Simulation summary

## ZrIr6Al5 (Cmmm)
r2SCAN meta-GGA results
cell volume (24 atoms): 343.0 Å³

## calcite-type InBO3 (R-3c)
GGA-PBE results
cell volume (hexagonal axes): 326.3 Å³
number of formula units Z: 6

## Sr2HfSnO6 (I4/m)
SevenNet-l3i5 (machine-learned potential) results
cell volume (Z = 2): 276.9 Å³

## Sn₅SSeTe₃ (I4mm, no. 107)
GGA-PBE results
cell volume: 615.8 Å³
number of formula units Z: 2

## Li₂PdIn (F-43m, no. 216)
PET-OMat-S (machine-learned potential) results
cell volume: 263.2 Å³
number of formula units Z: 4

## Eu₂HgSeTe₂ (I4/mmm, no. 139)
GGA-PBEsol results
cell volume: 362.7 Å³
number of formula units Z: 2
volume per atom: 30.23 Å³

## Ba₄SI₃ (P2/c, no. 13)
r2SCAN meta-GGA results
cell volume: 643.2 Å³
number of atoms in the cell: 16

## PdNi (R-3m, no. 166)
CHGNet 0.3.0 (machine-learned potential) results
cell volume (hexagonal axes, 6 atoms): 80.38 Å³

## FePd₃B₄ (Pmm2, no. 25)
DFT-LDA results
cell volume (8 atoms): 74.43 Å³

## GaS (gallium monosulfide) (C2/m, no. 12)
DFT-LDA results
cell volume: 497.0 Å³
number of atoms in the cell: 24
volume per atom: 20.71 Å³

## GaAlNP (R3m, no. 160)
HSE06 hybrid DFT results
cell volume (hexagonal axes): 185.5 Å³
number of atoms in the cell: 12

## KScW₂O₈ (potassium scandium double tungstate) (P-3m1, no. 164)
r2SCAN meta-GGA results
cell volume: 209.2 Å³
number of formula units Z: 1
volume per atom: 17.43 Å³